Simulation summary

rock-salt LaO (Fm-3m), He_i by r2SCAN -> binding energy of a single interstitial He atom -1.79 eV, effective volume of one added helium atom 5.7 Å^3, He-induced change in net cell magnetic moment (one atom added) 0.00 μB
beta-V2O5 (P21/m), self-trapped hole by r²SCAN+rVV10 -> stabilisation energy of the self-trapped state 0.32 eV, height of the level above the top of the valence band 0.96 eV, structural distortion energy ΔE_dist 0.64 eV
Zn2As2O7 (C2/c), at 300 K by r2SCAN -> cutoff frequency for 50% of the phonon heat transport 46 cm-1, cutoff frequency for 90% of the phonon heat transport 172 cm-1
BaGa2I4 (C2/m) by r²SCAN+rVV10 -> atomic volume 42.5 Å3/atom